Simulation summary

Compound	Symmetry	Case	Functional	Remark	Result
hexagonal GeIn2Ni3	P6/mmm, #191	-2.4% biaxial strain in the (11-20) plane, other dimensions held	optB86b-vdW	-	density of states within about 0.2 eV of the Fermi energy 0.531 states/eV per atom
trigonal CHf2N3Zr2	P3m1, #156	+3% biaxial strain in the (0001) plane	DFT-PBEsol	-	density of states within about 0.2 eV of the Fermi energy 0.254 states/eV per atom; total energy per atom referenced to zero strain 37.81 meV per atom; direction-averaged in-plane stress σ_ip (positive for tension) 16.67 GPa
cubic SnTi3	Pm-3m, #221	+1.6% biaxial strain in the (001) plane	DFT (r2SCAN)	doubtful: the average over energy may be far from the value at the Fermi level itself, and can even change the other way	density of states within about 0.2 eV of the Fermi energy 1.234 states/eV per atom
orthorhombic P2W	-	+2.25% shear strain between [010] and [100]	DFT-PBEsol	-	density of states within about 0.2 eV of the Fermi energy 0.180 states/eV per atom; directionally averaged bare plasma frequency 2.295 eV; ρ × λ (directional average) 41.05 10⁻¹⁶ Ω m²; total energy per atom referenced to zero strain 3.103 meV per atom; stress in shear 3.053 GPa
VMo3	Fm-3m	on the lattice of VCr3	vdW-DF2	-	density of states within about 0.2 eV of the Fermi energy 0.518 states/eV per atom; mean magnitude of the group velocity on the Fermi surface 7.224 10⁵ m/s
Co2AgCu	I4/mmm	(100) surface, 7.1 Å film	DFT (r2SCAN)	-	density of states within about 0.2 eV of the Fermi energy 0.580 states/eV per atom; near-E_F spin polarization -58.49 %; maximum atom-resolved spin moment 2.048 μ_B
trigonal Cr2PdTe6	P-31m, #162	at 2 GPa	DFT (LDA)	-	density of states within about 0.2 eV of the Fermi energy 0.437 states/eV per atom; near-E_F spin polarization 39.29 %; maximum atom-resolved spin moment 2.558 μ_B
stannite Cu2FeS4Sn	-	-	DFT-PBEsol	not the ground state	density of states within about 0.2 eV of the Fermi energy 0.400 states/eV per atom; near-E_F spin polarization -51.12 %; maximum atom-resolved spin moment 2.969 μ_B
orthorhombic AsCoTe	Pmn21, #31	on the lattice of IrAsTe	DFT (r2SCAN)	-	density of states within about 0.2 eV of the Fermi energy 0.166 states/eV per atom
cubic Cu2Pt	Fd-3m, #227	-	SCAN	-	density of states within about 0.2 eV of the Fermi energy 0.318 states/eV per atom
LaRu2GeN	Cmcm	-	HSEsol	-	density of states within about 0.2 eV of the Fermi energy 0.350 states/eV per atom
Ti3Cu	Immm	-	hybrid DFT (HSE06)	doubtful: it relaxed to a cell whose proportions differ from the given one's by over 8%	density of states within about 0.2 eV of the Fermi energy 1.090 states/eV per atom; mean magnitude of the group velocity on the Fermi surface 2.593 10⁵ m/s
rhombohedral Fe2Mn3Ni2	R3m, #160	-	DFT-PBEsol	-	density of states within about 0.2 eV of the Fermi energy 1.566 states/eV per atom
orthorhombic AgCoCu4Sn2	Pmm2, #25	-	DFT (r2SCAN)	-	density of states within about 0.2 eV of the Fermi energy 0.476 states/eV per atom; near-E_F spin polarization -44.26 %; maximum atom-resolved spin moment 1.673 μ_B
Mo3Nb7	C2/m	on the lattice of Ta3Nb7	DFT-PBEsol	-	density of states within about 0.2 eV of the Fermi energy 0.982 states/eV per atom
Ba3La	Fm-3m	-	DFT-PBEsol	-	density of states within about 0.2 eV of the Fermi energy 1.104 states/eV per atom; mean magnitude of the group velocity on the Fermi surface 3.324 10⁵ m/s; VRH shear modulus G 9.90 GPa; polycrystalline Young's modulus (Hill) 23.65 GPa; elastic tensor component C11 20.45 GPa; elastic tensor component C12 9.14 GPa